First-principles data

1. BaCoOS (Cmcm): DFT (r2SCAN) electron effective mass m* 2.20 m_0